When PdZn2 in C2/c, #15 is calculated with DFT (r2SCAN), the real dielectric function ε1(633 nm) is -8.7 and the imaginary part of the relative permittivity at 633 nm is 19.
When ZnTi2(PO4)3 in R-3c is calculated with r²SCAN+U, the electric field gradient Vzz at Zn is -2.29 ×10²¹ V/m², the Zn quadrupolar asymmetry parameter ηQ is 0.00, the Zn quadrupolar coupling magnitude is 6.76 MHz, the highest-frequency Zn NQR line is 2.03 MHz, the electric field gradient Vzz at Ti is -4.37 ×10²¹ V/m² and the Ti quadrupolar asymmetry parameter ηQ is 0.00.
We ran DFT (r2SCAN) on Mn5Rh6Sn in Immm and found that its Mn 3d electron count per atom (filled states) is 5.5, its mean energy of the filled manganese 3d states measured from the Fermi level is -2.74 eV, its Rh 4d electron count per atom (filled states) is 8.5, its mean energy of the filled rhodium 4d states measured from the Fermi level is -2.58 eV, its Sn 5s electron count per atom (filled states) is 1.3 and its mean energy of the filled tin 5s states measured from the Fermi level is -8.57 eV.
When Sr2Pt7AlP3 in I-4m2, #119 is calculated with DFT (r2SCAN), the σ_abs/V for a small spherical nanoparticle in water at λ = 400–700 nm is 18 μm²/μm³ and the σ_abs/V for a small spherical nanoparticle in water at λ = 700–1350 nm is 4.8 μm²/μm³.
When Hf2ZrVN4 in Pmmm is calculated with DFT (r2SCAN), the net magnetization is 0.3 μB/atom.
When orthorhombic Cr7C3 is calculated with r²SCAN-L, the Cr spin moment is 0.00 Bohr magnetons.
We ran DFT (r2SCAN) on NbPd2 in Immm, #71 (at 300 K) (remark: metallic, and in good metals electrons carry most of the heat; the lattice part leaves out scattering by electrons, so may be too high) and found that its κel at room temperature from the Wiedemann–Franz relation is 59 W/m·K, its a-axis phonon thermal conductivity κph is 15 W/m·K, its lattice thermal conductivity along [010] is 13 W/m·K and its κ_lat (c axis) is 10 W/m·K.
When ZrMoSiC3 in P3m1 (on the lattice of TiMoSiC3) is calculated with DFT (PBEsol), the calculated bandgap energy is 0.0 eV.